* half-Heusler ZrIrSb, at T = 300 K: r²SCAN third-order anharmonic force in classically sampled thermal configurations as a percent of the harmonic force 12, 4ph percentage of the scattering rate of heat-carrying modes 6, tunnelling contribution as a percentage of thermal conductivity 0.00
* hexagonal YPd3AuB (P6/mmm, No. 191): r²SCAN ρλ product along the least favorable axis 18.0 ×10⁻¹⁶ Ω m²